Calculated properties

TiHfCN in Pmm2 by MACE-MPA-0 (machine-learned potential) → unit-cell volume (Z = 1) 45.95 Å³
corundum-type In2O3 in R-3c by DFT (r2SCAN) → unit-cell volume (hexagonal axes, 30 atoms) 384.8 Å³
Hf2OF5 in Immm by DFT (r2SCAN) → unit-cell volume (16 atoms) 270.8 Å³
Zr12AlGaO2 in R-3 by BEEF-vdW → unit-cell volume (hexagonal axes) 955.1 Å³, number of atoms in the cell 48
SnGePb14 in P-42m by DFT-PBE → unit-cell volume 673.9 Å³, number of formula units Z 1
Nb2V2C3N in R-3m by DFT-PBEsol → unit-cell volume (hexagonal axes, 24 atoms) 235.1 Å³, volume per atom 9.795 Å³
As2TeS2 in Cm by r²SCAN+rVV10 → unit-cell volume 283.4 Å³, number of atoms in the cell 10
Ga5P2As3 in R3m by PET-OMat-S (machine-learned potential) → unit-cell volume (hexagonal axes) 678.2 Å³, number of atoms in the cell 30, volume per atom 22.61 Å³
Ag6CS in P-6m2 by DFT-PBE → unit-cell volume (8 atoms) 139.8 Å³, volume per atom 17.48 Å³
Mg2Ag4Si2Se5S3 in P1 by DFT (r2SCAN) → unit-cell volume 379.1 Å³, number of formula units Z 1
CsAlP2TeS6 in C2 by r²SCAN+rVV10 → unit-cell volume (Z = 2) 607.6 Å³
TmScS2 in P-3m1 by DFT-PBE → unit-cell volume (4 atoms) 77.28 Å³, volume per atom 19.32 Å³
MgZrCu4 in F-43m by EAM (force field) → unit-cell volume 348.6 Å³, number of formula units Z 4
YZnSi in P63/mmc by DFT (r2SCAN) → unit-cell volume (Z = 2) 117.2 Å³, volume per atom 19.54 Å³
NbVN2 in Pmm2 by DFT (r2SCAN) → unit-cell volume 38.98 Å³, number of atoms in the cell 4
SrRh2GeP in I4mm by hybrid DFT (HSE06) → unit-cell volume (Z = 2) 179.4 Å³, volume per atom 17.94 Å³